With GLLB-SC, we obtain for LiBiSeTe (Pmn21) (+3% uniaxial strain along [001]) a computed Eg^dir of 1.910 eV.